HSE06 gives BaF₆Sc (space group R-3m) a magnitude of the largest F magnetic moment within atomic spheres of 0.17 μ_B.
In experiments on InSb (F-43m), the band gap is 0.17 eV (zincblende, 300 K). r²SCAN+rVV10 predicts that zinc-blende InSb (space group F-43m) has a calculated smallest valence-to-conduction band separation at the same k-point of 0.11 eV.
r²SCAN+rVV10 shifted to the HSE06 gap predicts that Br₇CsSb₂ (space group P-1) has a photon energy hν at the 1 per micron onset of direct absorption of 3.48 eV, a calculated blueshift of the absorption onset from the bandgap of 0.05 eV, a photon energy hν at the 10 per micron onset of direct absorption of 3.55 eV, a direct absorption coefficient at 589 nm of 0.00 per μm and an ideal solar conversion efficiency of a 0.5 micron thick PV cell without phonon-assisted absorption of 1.3 %.
HSE06 predicts that W replacing Ta in O₆RhSr₂Ta (space group I4/m) has a (1+/0) thermodynamic transition level above the valence band edge of 2.32 eV and a (1+/0) thermodynamic transition level below the conduction band edge of 0.69 eV.
r2SCAN gives CrHf₂Li₂S₆ (space group C2/m) a mean atomic volume of 19 Å³ per atom.
HSE06 gives Mg₃O₈P₂ (space group Cmce) (+2% biaxial strain parallel to (001), zero out-of-plane strain) a calculated lowest direct bandgap of 7.088 eV.
r2SCAN predicts that CrFe₂Se₄ (space group P-1) has a Néel point of 287 K, a T_ord (mean field) of 533 K and a θCW of -345 K.
r2SCAN predicts that Ca3RhIn3Sn2 (space group P-62m) has a shortest Rh–In distance of 2.87 Å, a shortest In–Sn distance of 2.99 Å and a shortest Ca–Rh distance of 3.04 Å.
Measurements on O2V (P21/c) find an electronic permittivity of 9.7 and a refractive index of 2.76 (at 3400 nm). HSE06 predicts that O₂V (space group C2/c) has an ε_inf of 5.55, a refractive index of 2.36, a linear birefringence of 0.090, a reflectance in the transparent region below the gap of 0.163 and an electronic contribution to the polarizability of 4.88 Å³ per formula unit.
HSE12s+SOC gives AlGePt₂Sr (space group P4/nmm) a D(E) averaged from about 0.2 eV below to about 0.2 eV above EF of 0.488 states/eV per atom.
r2SCAN predicts that YSiS (space group P4/nmm) has an ωp,mid/ωp,max (principal values) of 1, a flat-surface solar absorptance of 50 %, a daylight transmittance at a film thickness of 10 nm of 61 %, a LSPR quality factor −ε′/ε″ (λ = 633 nm) of 0.24, an optical reflectivity at a wavelength of 633 nm of 52 % and a polarised reflectance contrast ΔR at 633 nm of 35 points.
r²SCAN+rVV10 with HSE06 band edges predicts that Ba on the Y site in AgBaSe₃Y (space group Cmcm) (optimal growth conditions for forming the defect) has an E_f(q = 0, EF = E_VBM) of 1.28 eV and an E_f(q = -1, EF = E_VBM) of 1.31 eV.
BEEF-vdW predicts that GaLiPdTi (space group F-43m) has an electron effective mass m* of 2.01 m₀.
r²SCAN+rVV10 gives ordered BaCd₀.₅Zn₀.₅OTe (space group P3m1) a n(O 2p) per atom summed over filled states of 5.4, an occupied O 2p band centre relative to the VBM of -1.87 eV, a n(Te 5s) per atom summed over filled states of 1.9, an occupied Te 5s band centre relative to the VBM of -10.60 eV, a n(Te 5p) per atom summed over filled states of 5.2 and an occupied Te 5p band centre relative to the VBM of -1.91 eV.
HSE06 predicts that the random-alloy phase of ScTa₀.₃₅Nb₀.₆₅O₄ (space group P2/c) has a calculated band gap Eg of 5.3 eV.
HSE06 predicts that BiIn₄La₃O₁₂ (space group Pm) has a calculated band gap Eg of 4.2 eV.
r²SCAN + spin-orbit coupling gives holes in Cs2NaHoCl6 (space group Fm-3m) a thermoelectric power (TEP) at 600 K with doping of 1e+18 per cubic centimetre of 795 μV K⁻¹, a thermoelectric power (TEP) at 600 K with doping of 1e+19 per cubic centimetre of 597 μV K⁻¹, a thermoelectric power (TEP) at 600 K with doping of 1e+20 per cubic centimetre of 398 μV K⁻¹ and a thermoelectric power (TEP) at 600 K with doping of 1e+21 per cubic centimetre of 200 μV K⁻¹.
r²SCAN+rVV10, with independent particles gives NbTe₂ (space group P-6m2) a film extinction coefficient at 365 nm of 1.89 and a film refractive index at 365 nm of 3.96.
r2SCAN gives D019 Ti3In (space group P63/mmc) a G of 49.4 GPa, a Young's modulus of elasticity of 130 GPa, a transverse contraction ratio of 0.31, a ρ_calc of 5.97 g/cc, a bulk modulus B of 116 GPa and an AU of 0.32.
HSE06 gives F₈TaTl (space group Amm2) a calculated band gap Eg of 3.3 eV.
r2SCAN gives GaSiTa₄V₆ (space group P-3m1) a formation energy from the elements of -0.3 eV/atom.
r²SCAN+rVV10 gives DyRbTe₃Zn (space group Cmcm) an averaged Rb self-IFC of 25 N/m, an averaged Dy self-IFC of 98 N/m, an averaged Zn self-IFC of 74 N/m and an averaged Te self-IFC of 87 N/m.
r²SCAN+SOC predicts that ordered Ge₀.₅Si₂.₅C (space group Pmm2) has a mean atomic volume of 15 Å³ per atom.
r2SCAN predicts that AuGa₂Sc (space group P4/mmm) has an average Bader charge of Sc of 1.52 e, an average Bader charge of Au of -1.18 e and an average Bader charge of Ga of -0.17 e.